{"compound": "PdPtCu", "space_group": "R3m", "method": "DFT-r2SCAN", "net magnetization [μB per atom]": 0.00}
{"compound": "MnO6Pb2Si", "space_group": "P2_1", "method": "r²SCAN+U", "net magnetization [μB per atom]": 0.00}
{"compound": "ClSe4Tl2", "space_group": "C2", "method": "r²SCAN+rVV10", "net magnetization [μB per atom]": 0.00}
{"compound": "Co2Cs5O7", "space_group": "Cmce", "method": "DFT-HSE06", "net magnetization [μB per atom]": 0.07}
{"compound": "Th2Ti4H13", "space_group": "R3", "method": "DFT-r2SCAN", "net magnetization [μB per atom]": 0.00}
{"compound": "benitoite-type BaGe3O9Ti", "method": "r²SCAN+rVV10", "net magnetization [μB per atom]": 0.00}
{"compound": "Li2VF4", "space_group": "Imma", "method": "r²SCAN+U", "net magnetization [μB per atom]": 0.00}
{"compound": "MnPd3O4", "space_group": "Cmmm", "method": "DFT-HSE06", "net magnetization [μB per atom]": 0.00}
{"compound": "FNa3S", "space_group": "Pm-3m", "method": "HSE06+D3", "net magnetization [μB per atom]": 0.00}
{"compound": "Ni3Fe3O8", "space_group": "Cm", "method": "r²SCAN+U", "net magnetization [μB per atom]": 1.43}
{"compound": "AgHSr", "space_group": "Cmcm", "method": "DFT-r2SCAN", "net magnetization [μB per atom]": 0.00}
{"compound": "AlNiSc", "space_group": "Pnma", "method": "DFT-r2SCAN", "net magnetization [μB per atom]": 0.00}
{"compound": "Sb3SnTi2", "space_group": "Cmcm", "method": "DFT-r2SCAN", "net magnetization [μB per atom]": 0.00}
{"compound": "Lu2Zr3Ga4", "space_group": "Cmcm", "method": "DFT-r2SCAN", "net magnetization [μB per atom]": 0.00}
{"compound": "LuO4Rb2Y", "space_group": "Pnnm", "method": "DFT-HSE06", "net magnetization [μB per atom]": 0.00}
{"compound": "Ag3Li3S6Sb2", "space_group": "P1", "method": "r²SCAN+rVV10", "net magnetization [μB per atom]": 0.00}
{"compound": "LiSH", "space_group": "Ama2", "method": "r²SCAN+rVV10", "net magnetization [μB per atom]": 0.00}
{"compound": "Be4CoN", "space_group": "C2/m", "method": "DFT-r2SCAN", "net magnetization [μB per atom]": 0.00}
{"compound": "La2MgSc", "space_group": "Fm-3m", "method": "DFT-PBE", "net magnetization [μB per atom]": 0.00}
{"compound": "PtRhSeBr5", "space_group": "P-1", "method": "r²SCAN+rVV10", "net magnetization [μB per atom]": 0.00}
{"compound": "Ru2Al3", "space_group": "P-3m1", "method": "DFT-r2SCAN", "net magnetization [μB per atom]": 0.00}
{"compound": "Cu3ISe3Ti", "space_group": "R3m", "method": "DFT-PBE", "net magnetization [μB per atom]": 0.00}
{"compound": "AlBO3", "space_group": "Pna2_1", "method": "DFT-HSE06", "net magnetization [μB per atom]": 0.00}
{"compound": "KO6Pd3", "space_group": "C222_1", "method": "DFT-PBE", "net magnetization [μB per atom]": 0.01}
{"compound": "BaMgSi", "space_group": "I4_1md", "method": "DFT-r2SCAN", "net magnetization [μB per atom]": 0.00}
{"compound": "B2C3Mo4", "space_group": "P6_3/mmc", "method": "DFT-r2SCAN", "net magnetization [μB per atom]": 0.00}
{"compound": "AcCa2Cu3O6", "space_group": "P4/mmm", "method": "r²SCAN+rVV10", "net magnetization [μB per atom]": 0.00}
{"compound": "rock-salt NaBr", "space_group": "Fm-3m", "method": "DFT-r2SCAN", "net magnetization [μB per atom]": 0.00}
{"compound": "S-phase Al2CuMg", "method": "DFT-PBE", "net magnetization [μB per atom]": 0.00}
{"compound": "MnS", "space_group": "P63/mmc", "method": "r²SCAN+rVV10", "net magnetization [μB per atom]": 0.00}
{"compound": "AlOs2Zr", "space_group": "Fm-3m", "method": "DFT-PBE", "net magnetization [μB per atom]": 0.00}
{"compound": "CaCl3Li", "space_group": "R3c", "method": "r²SCAN0", "net magnetization [μB per atom]": 0.00}